Crystal & Symmetry & Method & Result \\
\hline
KIn$_2$TiCl$_6$ & R3 & DFT (PBEsol) & unit cell volume (hexagonal axes, 30 atoms) 863.5 Å³ \\
O8 P2 Sr1 Ti1 & No. 164 & hybrid DFT (HSE06) & unit cell volume (12 atoms) 157.8 Å³ \\
CaTi$_3$N$_4$ & P6$_3$/mmc & DFT (r2SCAN) & unit cell volume 166.2 Å³; number of atoms in the cell 16; volume per atom 10.39 Å³ \\
BiTeF & P6$_3$mc & hybrid DFT (HSE06) & unit cell volume (6 atoms) 172.9 Å³ \\
Hg$_8$S$_6$TeSe & Pm & HISS+SOC & unit cell volume 425.0 Å³; number of atoms in the cell 16; volume per atom 26.56 Å³ \\
Cd$_2$HgZnS$_4$ & Cm & DFT (PBEsol) & unit cell volume 700.1 Å³; number of formula units Z 4; volume per atom 21.88 Å³ \\
SrMg$_2$TeO$_6$ & R$\bar{3}$ & DFT (r2SCAN) & unit cell volume (hexagonal axes) 380.7 Å³; number of formula units Z 3 \\
Zr$_2$MoSnTe$_8$ & P2/m & WC & unit cell volume (12 atoms) 348.8 Å³ \\
Rh2CrGe & Fm-3m & DFT (r2SCAN) & unit cell volume 219.8 Å³; number of atoms in the cell 16 \\
HfPtNi$_2$ & P4/mmm & DFT (PBEsol) & unit cell volume 54.60 Å³; number of atoms in the cell 4 \\
atokite (Pd$_3$Sn) & - & DFT (r2SCAN) & unit cell volume 64.20 Å³; number of atoms in the cell 4; volume per atom 16.05 Å³ \\
BaSrTl$_4$O$_4$ & P2/m & r2SCAN+rVV10 & unit cell volume (10 atoms) 213.6 Å³ \\
Na$_2$ScPS$_4$ & P2/m & DFT (PBEsol) & unit cell volume 151.7 Å³; number of atoms in the cell 8 \\
Ruddlesden–Popper Li$_2$SrNb$_2$O$_7$ & I4/mmm & hybrid DFT (HSE06) & unit cell volume (24 atoms) 281.4 Å³; volume per atom 11.72 Å³ \\
Zr$_5$Cd$_2$C$_3$ & R$\bar{3}$m & DFT (LDA) & unit cell volume (hexagonal axes, 30 atoms) 492.5 Å³; volume per atom 16.42 Å³ \\
Sr$_3$NbN$_3$ & Cmcm & SevenNet-0+D3(BJ) (machine-learned potential) & unit cell volume (Z = 4) 546.5 Å³; volume per atom 19.52 Å³ \\